Calculated properties

Task: estimate the DFT (r2SCAN) result for CuCdAlS3 in Cm.
Answer: Fröhlich α (electrons) 0.466, electron polaron binding energy Ep 18 meV, conduction-band polaron mass 0.23 m_e, Fröhlich electron-phonon coupling parameter for holes 1.34, hole polaron binding energy 52 meV and effective LO phonon energy ħω_LO 38 meV

Q: What does DFT (r2SCAN) give for monoclinic ordered Ta0.5Nb0.5ON in C2/m, No. 12?
A: The Fröhlich α (electrons) is 1.73, the electron polaron binding energy Ep is 155 meV, the conduction-band polaron mass is 1.7 m_e and the effective LO phonon energy ħω_LO is 88 meV.

Task: estimate the DFT (r2SCAN) result for triclinic strontium tungsten nitride (Sr2WN3) in P-1, No. 2.
Answer: Fröhlich α (electrons) 1.82, electron polaron binding energy Ep 69 meV, conduction-band polaron mass 1.1 m_e, Fröhlich electron-phonon coupling parameter for holes 4.20, hole polaron binding energy 168 meV and effective mass of the hole polaron 14 m_e

Task: estimate the DFT (r2SCAN) result for monoclinic dibarium trisilicate in P21/c, No. 14.
Answer: Fröhlich α (electrons) 3.29, electron polaron binding energy Ep 155 meV, conduction-band polaron mass 0.96 m_e and effective LO phonon energy ħω_LO 45 meV

Task: estimate the DFT (r2SCAN) result for half-Heusler ZrRhSb.
Answer: Fröhlich α (electrons) 0.550, electron polaron binding energy Ep 17 meV, conduction-band polaron mass 1.7 m_e, Fröhlich electron-phonon coupling parameter for holes 0.340, hole polaron binding energy 10 meV and effective mass of the hole polaron 0.63 m_e

Task: estimate the DFT (r2SCAN) result for triclinic ordered Zr0.5Ti0.5O2 in P1, No. 1.
Answer: Fröhlich α (electrons) 5.68 and effective LO phonon energy ħω_LO 85 meV

Task: estimate the DFT (r2SCAN) result for monoclinic silver titanium oxide (Ag2Ti4O9) in C2/m, No. 12.
Answer: Fröhlich α (electrons) 5.27 and effective LO phonon energy ħω_LO 73 meV

Task: estimate the DFT (r2SCAN) result for tetragonal ordered CdGe0.5Si0.5P2 in I-4, No. 82.
Answer: Fröhlich α (electrons) 0.195, electron polaron binding energy Ep 7.7 meV, conduction-band polaron mass 0.28 m_e, Fröhlich electron-phonon coupling parameter for holes 0.216, hole polaron binding energy 8.5 meV and effective mass of the hole polaron 0.32 m_e

Task: estimate the DFT (r2SCAN) result for monoclinic yttrium gold oxide (YAuO3) in P21/m, No. 11.
Answer: Fröhlich α (electrons) 1.80, electron polaron binding energy Ep 95 meV, conduction-band polaron mass 1.7 m_e, Fröhlich electron-phonon coupling parameter for holes 2.33, hole polaron binding energy 121 meV and effective mass of the hole polaron 2.7 m_e

Task: estimate the DFT (r2SCAN) result for orthorhombic Y4O4Se3 in Amm2, No. 38.
Answer: Fröhlich α (electrons) 1.34, electron polaron binding energy Ep 52 meV, conduction-band polaron mass 0.31 m_e, Fröhlich electron-phonon coupling parameter for holes 1.72, hole polaron binding energy 63 meV and effective mass of the hole polaron 0.99 m_e

Q: What does DFT (r2SCAN) give for cubic barium fluoride?
A: The Fröhlich α (electrons) is 3.97, the electron polaron binding energy Ep is 177 meV, the conduction-band polaron mass is 1.3 m_e, the Fröhlich electron-phonon coupling parameter for holes is 11.4 and the effective LO phonon energy ħω_LO is 42 meV.

Task: estimate the r2SCAN+rVV10 and r2SCAN result for wurtzite cadmium sulphide in P63mc, No. 186.
Answer: Fröhlich α (electrons) 0.538, electron polaron binding energy Ep 20 meV, conduction-band polaron mass 0.17 m_e, Fröhlich electron-phonon coupling parameter for holes 1.26, hole polaron binding energy 47 meV and effective mass of the hole polaron 1.3 m_e

Task: estimate the DFT (r2SCAN) result for tetragonal barium tungstate in I41/amd, No. 141.
Answer: Fröhlich α (electrons) 4.03, electron polaron binding energy Ep 160 meV, conduction-band polaron mass 2.6 m_e and effective LO phonon energy ħω_LO 38 meV

Task: estimate the DFT (r2SCAN) result for trigonal cesium nitrite in P3121, No. 152.
Answer: Fröhlich α (electrons) 13.7, Fröhlich electron-phonon coupling parameter for holes 15.6 and effective LO phonon energy ħω_LO 22 meV

Task: estimate the DFT (r2SCAN) result for rhombohedral ZnGe(SO4)3 in R3c, No. 161.
Answer: Fröhlich α (electrons) 2.41, electron polaron binding energy Ep 164 meV, conduction-band polaron mass 0.76 m_e and effective LO phonon energy ħω_LO 66 meV

Task: estimate the DFT (r2SCAN) result for pseudowollastonite-type barium germanate.
Answer: Fröhlich α (electrons) 2.75, electron polaron binding energy Ep 129 meV, conduction-band polaron mass 0.81 m_e, Fröhlich electron-phonon coupling parameter for holes 13.8 and effective LO phonon energy ħω_LO 45 meV